Calculated properties

rhombohedral CdHgSTe (space group No. 160) by MACE-MPA-0 (machine-learned potential) => conventional cell volume (hexagonal axes) 382.6 Å³, number of formula units Z 3
YBiZrO4Cl2 (space group I4mm) by r2SCAN+rVV10 => conventional cell volume 276.3 Å³, number of atoms in the cell 18
cubic TiGe (space group No. 198) by r2SCAN => conventional cell volume (Z = 4) 130.2 Å³
orthorhombic CsGeSb (space group No. 36) by PET-MAD-S 1.6+D3(BJ) (machine-learned potential) => conventional cell volume 425.4 Å³, number of atoms in the cell 12, volume per atom 35.45 Å³